With r2SCAN+SOC, we obtain for conduction electrons in tetragonal BeSe (P4_2/mnm, no. 136) a highest power factor over relaxation time (300 K) of 5.6 ×10¹⁰ W/(m K² s), a highest power factor over relaxation time (600 K) of 20 ×10¹⁰ W/(m K² s) and a highest power factor over relaxation time (900 K) of 44 ×10¹⁰ W/(m K² s). With r2SCAN+SOC, we obtain for electrons in HfSe2 (R-3m) (remark: The undoped crystal's own electrons and holes change the coefficient by 10 μV/K or more up to 10¹⁸ per cm³ at 600 K and up to 10¹⁹ at 900 K, and the second set's often at heavier doping and lower temperature too. Those values hang on the gap, and on giving electrons and holes the same relaxation time. r2SCAN usually makes a gap too narrow. HSE06 gives these bands a gap of 0.83 eV) a highest power factor over relaxation time (300 K) of 16 ×10¹⁰ W/(m K² s), a highest power factor over relaxation time (600 K) of 44 ×10¹⁰ W/(m K² s) and a highest power factor over relaxation time (900 K) of 81 ×10¹⁰ W/(m K² s). With r2SCAN+SOC, we obtain for conduction electrons in cuprite-type Ag2O (remark: The undoped crystal's own electrons and holes change the coefficient by 10 μV/K or more up to 10¹⁹ per cm³ at 300 K, up to 10¹⁹ at 600 K and up to 10²⁰ at 900 K, and the second set's often at heavier doping and lower temperature too. Those values hang on the gap, and on giving electrons and holes the same relaxation time. r2SCAN usually makes a gap too narrow. HSE06 gives these bands a gap of 0.99 eV) a highest power factor over relaxation time (300 K) of 3.0 ×10¹⁰ W/(m K² s), a highest power factor over relaxation time (600 K) of 8.1 ×10¹⁰ W/(m K² s) and a highest power factor over relaxation time (900 K) of 14 ×10¹⁰ W/(m K² s). With HSE06+SOC, we obtain for p-type carriers in cubic perovskite SrGeO3 a highest power factor over relaxation time (300 K) of 30 ×10¹⁰ W/(m K² s), a highest power factor over relaxation time (600 K) of 65 ×10¹⁰ W/(m K² s) and a highest power factor over relaxation time (900 K) of 89 ×10¹⁰ W/(m K² s). Calculations on electrons in Na2CuAs (Cmcm) with HSE06+SOC yield a highest power factor over relaxation time (300 K) of 9.3 ×10¹⁰ W/(m K² s), a highest power factor over relaxation time (600 K) of 29 ×10¹⁰ W/(m K² s) and a highest power factor over relaxation time (900 K) of 55 ×10¹⁰ W/(m K² s). Calculations on p-type carriers in hexagonal BaZn(CO3)F2 (P6_3/m, no. 176) with HSE06+SOC (remark: The holes are so heavy that they may hop rather than move in bands, which the calculation assumes) yield a highest power factor over relaxation time (300 K) of 5.2 ×10¹⁰ W/(m K² s), a highest power factor over relaxation time (600 K) of 3.3 ×10¹⁰ W/(m K² s) and a highest power factor over relaxation time (900 K) of 2.3 ×10¹⁰ W/(m K² s). Calculations on holes in Cu2MoTe4 (I-42m) with HSE06+SOC yield a highest power factor over relaxation time (300 K) of 5.6 ×10¹⁰ W/(m K² s), a highest power factor over relaxation time (600 K) of 17 ×10¹⁰ W/(m K² s) and a highest power factor over relaxation time (900 K) of 32 ×10¹⁰ W/(m K² s). Calculations on p-type carriers in trigonal MgZnO2 (P3m1, no. 156) with HSE06+SOC yield a highest power factor over relaxation time (300 K) of 17 ×10¹⁰ W/(m K² s), a highest power factor over relaxation time (600 K) of 46 ×10¹⁰ W/(m K² s) and a highest power factor over relaxation time (900 K) of 68 ×10¹⁰ W/(m K² s). With r2SCAN+SOC, we obtain for p-type carriers in hexagonal LiPrGe (P-62m, no. 189) (remark: The undoped crystal's own electrons and holes change the coefficient by 10 μV/K or more up to 10²⁰ per cm³ at 300 K, up to 10²⁰ at 600 K and up to 10²¹ at 900 K, and the second set's often at heavier doping and lower temperature too. Those values, of which some even have their sign reversed, hang on the overlap, and on giving electrons and holes the same relaxation time. r2SCAN can close a real gap. In the DFT code and without spin-orbit coupling, HSE06 gives these bands no gap) a highest power factor over relaxation time (with a coefficient of at least 100 microvolt per K, 300 K) of 7.4 ×10¹⁰ W/(m K² s). Calculations on holes in Li4SrP2 (R-3m) with r2SCAN+SOC yield a highest power factor over relaxation time (300 K) of 8.8 ×10¹⁰ W/(m K² s), a highest power factor over relaxation time (600 K) of 22 ×10¹⁰ W/(m K² s) and a highest power factor over relaxation time (900 K) of 38 ×10¹⁰ W/(m K² s). With r2SCAN+SOC, we obtain for electrons in Al2CO (R-3m) a highest power factor over relaxation time (300 K) of 2.4 ×10¹⁰ W/(m K² s), a highest power factor over relaxation time (600 K) of 6.7 ×10¹⁰ W/(m K² s) and a highest power factor over relaxation time (900 K) of 12 ×10¹⁰ W/(m K² s). With r2SCAN+SOC, we obtain for p-type carriers in monoclinic SrSi(AsO4)2 (C2/m, no. 12) a highest power factor over relaxation time (300 K) of 16 ×10¹⁰ W/(m K² s), a highest power factor over relaxation time (600 K) of 29 ×10¹⁰ W/(m K² s) and a highest power factor over relaxation time (900 K) of 37 ×10¹⁰ W/(m K² s). With HSE06+SOC, we obtain for p-type carriers in monoclinic Sr6SeS5 (C2/m, no. 12) a highest power factor over relaxation time (300 K) of 7.9 ×10¹⁰ W/(m K² s), a highest power factor over relaxation time (600 K) of 25 ×10¹⁰ W/(m K² s) and a highest power factor over relaxation time (900 K) of 40 ×10¹⁰ W/(m K² s). Calculations on holes in Na(CH4ON2)Cl·H2O (C2) with HSE06+SOC yield a highest power factor over relaxation time (300 K) of 12 ×10¹⁰ W/(m K² s), a highest power factor over relaxation time (600 K) of 18 ×10¹⁰ W/(m K² s) and a highest power factor over relaxation time (900 K) of 18 ×10¹⁰ W/(m K² s). Calculations on electrons in Mg5SeS4 (I4/mmm) with HSE06+SOC yield a highest power factor over relaxation time (300 K) of 7.0 ×10¹⁰ W/(m K² s), a highest power factor over relaxation time (600 K) of 17 ×10¹⁰ W/(m K² s) and a highest power factor over relaxation time (900 K) of 33 ×10¹⁰ W/(m K² s). Calculations on conduction electrons in monoclinic Ba2Cu2S3 (C2/m, no. 12) with HSE06+SOC yield a highest power factor over relaxation time (300 K) of 5.6 ×10¹⁰ W/(m K² s), a highest power factor over relaxation time (600 K) of 16 ×10¹⁰ W/(m K² s) and a highest power factor over relaxation time (900 K) of 29 ×10¹⁰ W/(m K² s). With r2SCAN+SOC, we obtain for p-type carriers in rhombohedral CsBrO3 (R3m, no. 160) a highest power factor over relaxation time (300 K) of 7.1 ×10¹⁰ W/(m K² s), a highest power factor over relaxation time (600 K) of 19 ×10¹⁰ W/(m K² s) and a highest power factor over relaxation time (900 K) of 22 ×10¹⁰ W/(m K² s). With r2SCAN+SOC, we obtain for conduction electrons in orthorhombic LiSbO3 (Pnna, no. 52) a highest power factor over relaxation time (300 K) of 2.7 ×10¹⁰ W/(m K² s), a highest power factor over relaxation time (600 K) of 7.5 ×10¹⁰ W/(m K² s) and a highest power factor over relaxation time (900 K) of 13 ×10¹⁰ W/(m K² s). Calculations on conduction electrons in monoclinic Sr3MoO6 (P2_1/c, no. 14) with HSE06+SOC yield a highest power factor over relaxation time (300 K) of 11 ×10¹⁰ W/(m K² s), a highest power factor over relaxation time (600 K) of 27 ×10¹⁰ W/(m K² s) and a highest power factor over relaxation time (900 K) of 34 ×10¹⁰ W/(m K² s). Calculations on conduction electrons in monoclinic Ba2Mg2As2O (C2/m, no. 12) with r2SCAN+SOC yield a highest power factor over relaxation time (with a coefficient of at least 100 microvolt per K, 300 K) of 3.0 ×10¹⁰ W/(m K² s), a highest power factor over relaxation time (with a coefficient of at least 100 microvolt per K, 600 K) of 8.3 ×10¹⁰ W/(m K² s) and a highest power factor over relaxation time (with a coefficient of at least 100 microvolt per K, 900 K) of 19 ×10¹⁰ W/(m K² s). With r2SCAN+SOC, we obtain for electrons in Ag2CdSnS4 (I-42m) (remark: The undoped crystal's own electrons and holes change the coefficient by 10 μV/K or more up to 10¹⁸ per cm³ at 900 K, and the second set's often at heavier doping and lower temperature too. Those values hang on the gap, and on giving electrons and holes the same relaxation time. r2SCAN usually makes a gap too narrow. HSE06 gives these bands a gap of 1.31 eV) a highest power factor over relaxation time (300 K) of 1.4 ×10¹⁰ W/(m K² s), a highest power factor over relaxation time (600 K) of 3.8 ×10¹⁰ W/(m K² s) and a highest power factor over relaxation time (900 K) of 7.0 ×10¹⁰ W/(m K² s). With r2SCAN+SOC, we obtain for p-type carriers in orthorhombic Sr2Bi2O5 (Pnma, no. 62) a highest power factor over relaxation time (300 K) of 12 ×10¹⁰ W/(m K² s), a highest power factor over relaxation time (600 K) of 28 ×10¹⁰ W/(m K² s) and a highest power factor over relaxation time (900 K) of 36 ×10¹⁰ W/(m K² s). Calculations on conduction electrons in orthorhombic K2ZnH4 (Pnma, no. 62) with r2SCAN+SOC yield a highest power factor over relaxation time (300 K) of 16 ×10¹⁰ W/(m K² s), a highest power factor over relaxation time (600 K) of 36 ×10¹⁰ W/(m K² s) and a highest power factor over relaxation time (900 K) of 54 ×10¹⁰ W/(m K² s). With r2SCAN+SOC, we obtain for holes in AlTaS4 (P2/m) (remark: The undoped crystal's own electrons and holes change the coefficient by 10 μV/K or more up to 10¹⁸ per cm³ at 300 K, up to 10²⁰ at 600 K and up to 10²⁰ at 900 K, and the second set's often at heavier doping and lower temperature too. Those values, of which some even have their sign reversed, hang on the gap, and on giving electrons and holes the same relaxation time. r2SCAN usually makes a gap too narrow. HSE06 gives these bands a gap of 0.55 eV) a highest power factor over relaxation time (300 K) of 12 ×10¹⁰ W/(m K² s), a highest power factor over relaxation time (600 K) of 40 ×10¹⁰ W/(m K² s) and a highest power factor over relaxation time (900 K) of 68 ×10¹⁰ W/(m K² s). With HSE06+SOC, we obtain for conduction electrons in rhombohedral LiScS2 (R-3m, no. 166) a highest power factor over relaxation time (300 K) of 13 ×10¹⁰ W/(m K² s), a highest power factor over relaxation time (600 K) of 36 ×10¹⁰ W/(m K² s) and a highest power factor over relaxation time (900 K) of 64 ×10¹⁰ W/(m K² s). With HSE06+SOC, we obtain for p-type carriers in monoclinic In3SiF7 (Cm, no. 8) a highest power factor over relaxation time (300 K) of 18 ×10¹⁰ W/(m K² s), a highest power factor over relaxation time (600 K) of 33 ×10¹⁰ W/(m K² s) and a highest power factor over relaxation time (900 K) of 43 ×10¹⁰ W/(m K² s). With r2SCAN+SOC, we obtain for conduction electrons in orthorhombic Ba5ZrN4F2 (Amm2, no. 38) a highest power factor over relaxation time (300 K) of 3.5 ×10¹⁰ W/(m K² s), a highest power factor over relaxation time (600 K) of 9.2 ×10¹⁰ W/(m K² s) and a highest power factor over relaxation time (900 K) of 15 ×10¹⁰ W/(m K² s). With r2SCAN+SOC, we obtain for conduction electrons in orthorhombic Ca3MgO4 (Pmmm, no. 47) a highest power factor over relaxation time (300 K) of 6.9 ×10¹⁰ W/(m K² s), a highest power factor over relaxation time (600 K) of 25 ×10¹⁰ W/(m K² s) and a highest power factor over relaxation time (900 K) of 51 ×10¹⁰ W/(m K² s). Calculations on p-type carriers in monoclinic Hf2TiNi2Pd2As4 (Pm, no. 6) with r2SCAN+SOC (remark: The undoped crystal's own electrons and holes change the coefficient by 10 μV/K or more up to 10²⁰ per cm³ at 300 K, up to 10²¹ at 600 K and up to 10²¹ at 900 K, and the second set's often at heavier doping and lower temperature too. Those values, of which some even have their sign reversed, hang on the overlap, and on giving electrons and holes the same relaxation time. r2SCAN can close a real gap. HSE06 gives these bands no gap) yield a highest power factor over relaxation time (300 K) of 5.4 ×10¹⁰ W/(m K² s), a highest power factor over relaxation time (600 K) of 5.5 ×10¹⁰ W/(m K² s) and a highest power factor over relaxation time (900 K) of 3.1 ×10¹⁰ W/(m K² s). Calculations on conduction electrons in cubic BaGe2S5 (Fd-3m, no. 227) with HSE06+SOC yield a highest power factor over relaxation time (300 K) of 12 ×10¹⁰ W/(m K² s), a highest power factor over relaxation time (600 K) of 18 ×10¹⁰ W/(m K² s) and a highest power factor over relaxation time (900 K) of 26 ×10¹⁰ W/(m K² s). Calculations on conduction electrons in monoclinic Ba2BiTaO6 with r2SCAN+SOC yield a highest power factor over relaxation time (with a coefficient of at least 100 microvolt per K, 300 K) of 8.5 ×10¹⁰ W/(m K² s). Calculations on p-type carriers in monoclinic CsCOF3 (P2_1/c, no. 14) with r2SCAN+SOC (remark: The holes are so heavy that they may hop rather than move in bands, which the calculation assumes) yield a highest power factor over relaxation time (300 K) of 2.2 ×10¹⁰ W/(m K² s) and a highest power factor over relaxation time (600 K) of 2.0 ×10¹⁰ W/(m K² s).